Computed values

r²SCAN+rVV10 predicts that (NO2)PF6 (space group Cmmm) has a unit cell volume (20 atoms) of 225.8 Å³ and a volume per atom of 11.29 Å³.

MACE-MPA-0 (machine-learned potential) gives VPd6In (space group P4/mmm) a unit cell volume of 125.6 Å³ and a number of formula units Z of 1.

r2SCAN predicts that TiTa2 (space group P-3m1) has a unit cell volume of 106.1 Å³ and a number of formula units Z of 2.

r2SCAN predicts that Ga1 K2 Np3 O12 (space group C2/m) has a unit cell volume (36 atoms) of 616.0 Å³.

PBEsol gives La2 Mg1 O4 (space group Cmce) a unit cell volume (Z = 4) of 378.2 Å³ and a volume per atom of 13.51 Å³.

r²SCAN+U+rVV10 predicts that Cl5 Cs2 V1 (space group P4/mmm) has a unit cell volume of 258.2 Å³, a number of formula units Z of 1 and a volume per atom of 32.27 Å³.

PET-OMAD-S (machine-learned potential) predicts that H2 Hf1 Se1 (space group R3m) has a unit cell volume (hexagonal axes) of 139.1 Å³ and a number of atoms in the cell of 12.

r2SCAN gives CuTiRuO6 (space group Cmmm) a unit cell volume of 367.9 Å³ and a number of atoms in the cell of 36.